Compound & Symmetry & Method & Remark & Result \\
\hline
Ga4BiSb3 & P-43m & PET-MAD-S 1.6 (machine-learned potential) & - & maximum zone-centre phonon frequency ω$_{max}$ of the modelled cell 213.5 cm⁻¹; formation energy referenced to the F$\bar{4}$3m phases of GaSb and GaBi 7.104 meV atom⁻¹ \\
cubic VGaF$_{3}$ & Pm$\bar{3}$m, no. 221 & DFT-HSE06 & doubtful: two programs disagree under PBEsol & maximum zone-centre phonon frequency ω$_{max}$ of the modelled cell 527.1 cm⁻¹ \\
orthorhombic BaCoIrAs$_{2}$ & F222, no. 22 & PET-OMat-S (machine-learned potential) & - & maximum zone-centre phonon frequency ω$_{max}$ of the modelled cell 250.6 cm⁻¹; formation energy referenced to the I4/mmm phases of BaIr$_{2}$As$_{2}$ and BaCo$_{2}$As$_{2}$ 16.80 meV atom⁻¹ \\
monoclinic Mg$_{4}$CdHg$_{5}$S$_{2}$Se$_{8}$ & Pm, no. 6 & PET-MAD-S 1.6 (machine-learned potential) & - & maximum zone-centre phonon frequency ω$_{max}$ of the modelled cell 317.8 cm⁻¹; formation energy referenced to the R3m phases of Mg$_{2}$Cd$_{3}$SSe$_{4}$ and Mg$_{2}$Hg$_{3}$SSe$_{4}$ 1.352 meV atom⁻¹ \\
monoclinic Ti$_{2}$WCo$_{3}$AlGe$_{2}$ & Pm, no. 6 & PET-OMat-S (machine-learned potential) & - & maximum zone-centre phonon frequency ω$_{max}$ of the modelled cell 400.4 cm⁻¹ \\
PTeS2 & P1 & PET-OMat-S (machine-learned potential) & - & maximum zone-centre phonon frequency ω$_{max}$ of the modelled cell 467.2 cm⁻¹ \\
monoclinic Sb$_{2}$Te$_{2}$S & C2/m, no. 12 & DFT (LDA) & - & maximum zone-centre phonon frequency ω$_{max}$ of the modelled cell 202.9 cm⁻¹ \\
orthorhombic RbKCl$_{2}$F$_{2}$ & Cmcm, no. 63 & DFT-r2SCAN & - & maximum zone-centre phonon frequency ω$_{max}$ of the modelled cell 431.4 cm⁻¹; formation energy referenced to the I4/mmm phases of RbClF and KClF 6.283 meV atom⁻¹ \\
tetragonal Cu$_{2}$HgSiSe$_{4}$ & I$\bar{4}$2m, no. 121 & GAM & - & maximum zone-centre phonon frequency ω$_{max}$ of the modelled cell 384.1 cm⁻¹ \\
triclinic ordered Mo$_{0.5}$W$_{0.5}$C & P$\bar{1}$, no. 2 & PET-OMat-S (machine-learned potential) & - & maximum zone-centre phonon frequency ω$_{max}$ of the modelled cell 621.8 cm⁻¹; formation energy referenced to the Cmcm phases of WC and MoC -6.635 meV atom⁻¹ \\
Ta5Co & P2/m & MACE-MPA-0 (machine-learned potential) & - & maximum zone-centre phonon frequency ω$_{max}$ of the modelled cell 154.6 cm⁻¹ \\
monoclinic KAgZn$_{3}$S$_{3}$O & Cm, no. 8 & DFT-r2SCAN & - & maximum zone-centre phonon frequency ω$_{max}$ of the modelled cell 512.6 cm⁻¹ \\